* K3CeY2Se6 (C2/m): r2SCAN+rVV10 other spins edge below the valence band top 1.45 eV, other spins edge above the conduction band bottom 0.06 eV
* Yb3InC (Pm-3m): r²SCAN (remark: One compound that might be among its lowest competing phases, Yb28In11 (structure by analogy, space group Imm2, with 39 atoms in its primitive cell), went uncalculated, so the energy above the hull may be too low) energy above hull 48 meV/atom
* BiBr<sub>3</sub> (C2/m): r2SCAN+rVV10 mean Bader charge (Bi) 1.51 e, mean Bader charge (Br) -0.50 e
* SrIr<sub>4</sub>P<sub>3</sub> (P4/mmm): r²SCAN states at the Fermi level 0.32 per eV per atom
* ScGe2TaO8 (I-4m2): r²SCAN quadrupole coupling size (Ta) 1309 MHz, highest NQR line (Ta) 280 MHz
* hexagonal MnInO<sub>3</sub> (P6<sub>3</sub>cm): a learned potential, on slabs that it relaxed and DFT didn't mean surface energy of the equilibrium shape, from slabs that a learned potential relaxed and DFT didn't 1.31 J/m², share of the equilibrium shape on its main form of face, from slabs that a learned potential relaxed and DFT didn't 58 %, flatness of the equilibrium shape, from slabs that a learned potential relaxed and DFT didn't 1, elongation of the equilibrium shape, from slabs that a learned potential relaxed and DFT didn't 1.58, sphericity of the equilibrium shape, from slabs that a learned potential relaxed and DFT didn't 0.91
* orthorhombic In2PrCl5 (Pnma): r2SCAN+rVV10 mean electron mass 0.90 electron masses
* La<sub>3</sub>Au<sub>3</sub>Sb<sub>4</sub> (I-43d): r2SCAN+rVV10 shifted to the HSE06 gap direct absorption at 589 nm 64 per μm, efficiency of an ideal solar cell 0.5 μm thick by direct absorption 24.2 %
* CaPd<sub>2</sub>Zn<sub>4</sub> (P4<sub>2</sub>/mnm): r²SCAN interband ε2 (3 eV) 10, interband ε2 (5 eV) 5.0
* SrNiTeO<sub>6</sub> (P312): r2SCAN+U calculated band gap 1.94 eV
* CdAlCl<sub>4</sub> (P-1): r2SCAN+rVV10 volume 26.7 Å³ per atom
* RuPt<sub>2</sub>Sn<sub>4</sub> (R-3m): r²SCAN mean Bader basin volume (Ru) 19.3 Å³, mean Bader basin volume (Pt) 23.7 Å³, mean Bader basin volume (Sn) 19.9 Å³
* HfSnPtSe<sub>6</sub> (R3): PET-OMat-S+D3(BJ) (machine-learned potential) (remark: doubtful: it relaxed to a cell whose proportions differ from the given one's by over 8%) volume 23.7 Å³ per atom
* KInSe<sub>2</sub> (P-3m1): PET-OMAD-S (machine-learned potential) lowest optical phonon at the zone centre (negative if imaginary) 85.85 cm⁻¹
* Cs2PdSb2 (Cmcm), (010) surface, 15.1 Å film: r²SCAN surface electron affinity 1.36 eV
* LaMnAgGe<sub>2</sub> (I-4m2): r²SCAN mean Bader basin volume (La) 22.8 Å³, mean Bader basin volume (Mn) 14.7 Å³, mean Bader basin volume (Ag) 20.3 Å³, mean Bader basin volume (Ge) 22.2 Å³
* T2-MgAl<sub>2</sub>C<sub>2</sub> (P-3m1), dysprosium incorporated on the magnesium sublattice: r2SCAN with HSE06 band edges (remark: further charges may be stable) unpaired electrons outside 4f shells (charge +1) 0.00, unpaired electrons outside 4f shells (charge 0) 1
* La3PdSn3Ge2 (P-62m): r²SCAN unscreened plasma energy of free electrons 3.14 eV, least unscreened plasma energy over polarisations 2.25 eV, lowest plasmon 13.32 eV, plasmonic quality −ε1/ε2 at 633 nm 0.10, sunlight absorbed by an opaque piece 42 %, daylight through a 10 nm film 24 %
* CdSnAsP (I2<sub>1</sub>2<sub>1</sub>2<sub>1</sub>): GW (G0W0@r2SCAN) calculated band gap 0.66 eV
* La<sub>3</sub>Ag<sub>3</sub>Ga<sub>2</sub> (Cmcm): r²SCAN field gradient Vzz (Ga) 3.10 ×10²¹ V/m², field gradient's asymmetry (Ga) 0.89, quadrupole coupling size (Ga) 12.8 MHz, highest NQR line (Ga) 7.20 MHz
* RuIr2Te6 (C2/m): r²SCAN calculated band gap 0.00 eV
* wurtzite InP (P6<sub>3</sub>mc), europium incorporated on the indium sublattice: r2SCAN+rVV10 with HSE06 band edges unpaired electrons (charge 0) 6, unpaired electrons (charge -1) 7
* KSnVCl6 (P312): r2SCAN+U+rVV10 (remark: has imaginary modes) most imaginary phonon frequency -48 cm-1, highest phonon frequency 329 cm-1, highest longitudinal phonon frequency at gamma 322 cm-1
* Cd<sub>24</sub>Zn<sub>7</sub>WO<sub>32</sub> (Cm): HSE06 calculated band gap 0.00 eV